Computed values

r2SCAN+U predicts that MnP₂O₇ (space group Pa3̄) has a largest atomic moment of 2.53 μB and a magnetisation of 0.29 T.